Computed values

Within Boltzmann equation in r2SCAN+U, MgFe2O4 [Fd-3m] (temperature: 300) (remark: without scattering by spins) is found to have a mean lattice thermal conductivity in r2SCAN+U at 300 K of 21.6 W/(m K), a lattice thermal conductivity in its worst direction at 300 K by the Boltzmann equation in r2SCAN+U of 21.61 W/(m K) and a ratio of the best direction's lattice thermal conductivity to the worst's at 300 K by the Boltzmann equation in r2SCAN+U of 1.00.